First-principles data

At the r²SCAN+U+rVV10 and HSE06 level, monoclinic CrCl₃ shows a static k value of 5.0.

At the r2SCAN meta-GGA level, Sr3CaBr8 in I4/mmm (+1.5% uniaxial strain along [001]) shows a calculated minimum direct band gap of 4.691 eV.

According to r²SCAN+U, CaFeO2 in P-421m has a bulk modulus B of 113 GPa.

At the r2SCAN meta-GGA level, the 119Sn Mössbauer spectrum of CoSnTeO₆ in P-31c shows a Sn isomer shift δ (vs. CaSnO₃ or SnO₂) of 0.17 mm/s, a ΔEQ(Sn) of -0.66 mm/s, a main component Vzz of the EFG tensor at Sn of 7.93 ×10²¹ V/m² and a tin electric field gradient (EFG) asymmetry parameter of 0.00.

At the HSE06 hybrid DFT level, NaAgNpBr₆ in P-31c shows a calculated smallest direct band-gap energy Eg,dir of 2.59 eV.

According to r2SCAN meta-GGA, SrNb2O6 in Pbam has a frequency of the strongest IR mode of 170 cm^-1, an IIR of the strongest band of 4566 km/mol, a ΣI_IR of 15379 km/mol and an ωLO,max of 875 cm^-1.

At the band alignment (HSE06, as a correction to r²SCAN+U+rVV10) level, the (11-20) face of La₂MgNiO₆ in R-3 shows a HSE06 CBO vs. InP at the lowest-energy facet of -0.50 eV and a hole barrier height Φh from InP (HSE06, most stable facet) of 1.78 eV.

According to Boltzmann equation in r²SCAN+U, with Ga's mass set to 52, spinel CoGa₂O₄ (temperature: 300, mass of: Ga, mass: 52.0) (remark: without scattering by spins) has a κph along b (300 K, Peierls–Boltzmann equation, r²SCAN+U, mass substitution on one element) of 24.67 W/mK and a κL along c at room temperature (r2SCAN+U BTE, modified mass for one element) of 24.67 W/mK.

According to revTPSS, ordered Hf₀.₅Ti₀.₂₅Zr₀.₂₅O₂ in I-4 (remark: doubtful: it includes the strain energy of another functional's geometry) has a mixing enthalpy with respect to I-42m Hf₃ZrO₈ and I-42m Ti₃ZrO₈ of -21.87 meV atom⁻¹.

According to r²SCAN+rVV10 with HSE06 band edges, orthorhombic KAs (001) covered by orthorhombic NiSi (011) (remark: this method failed a lab check: a barrier's change between two metals on one substrate) has a Schottky barrier height for electrons of 0.436 eV and a Schottky barrier height for holes of 0.910 eV.

At the r²SCAN+rVV10 level, P63/mmc Pt2Si3(0001) on Fm-3m Rh(111) shows an ideal work of separation of 3.99 J/m^2, a shortest interatomic distance across the interface of 2.24 Å and a contact potential difference Φ(film) − Φ(substrate) of -0.498 eV.

At the r2SCAN meta-GGA level, La₂AuO₄ in I4/mmm shows a plasma frequency of 3.91 eV, a vF,rms of 12.2 ×10⁵ m/s, a resistivity–mean free path product (ρλ) of 39.1 ×10⁻¹⁶ Ω m², a lowest plasma frequency ωp of 0.02 eV, a largest principal plasma frequency of 4.79 eV and a ρλ product along the best axis of 26.1 ×10⁻¹⁶ Ω m².

At the WC level, Ca₃Ni₂O₅ in Immm shows a magnetic moment of 0.07 μB per atom.

At the r²SCAN+D3(BJ) level, MgGa₂SiN₄ in I-42m (at a pressure of 6 GPa) shows a softest optical mode frequency at q = 0 (negative if unstable) of 217.6 cm^-1, a mean clamped-ion dielectric constant of 4.689, an isotropically averaged refractive index n(λ → ∞) of 2.166 and a birefringence (ne − no) of 0.017.

At the HSE06+D3(BJ) level, BiSbAs₂ in R3m (+1% [1-100] uniaxial strain, lateral dimensions fixed) shows a D(E) averaged from about 0.2 eV below to about 0.2 eV above EF of 0.121 states/eV per atom, an E_strain of 0.807 meV atom⁻¹ and an axial stress under uniaxial loading (tensile positive) of 0.975 GPa.

At the r²SCAN+rVV10 level, cubic V₃Si (110) grown on cubic GaAs (110) (remark: this method failed a lab check: work of separation) shows an ideal work of separation of 3.38 J/m^2.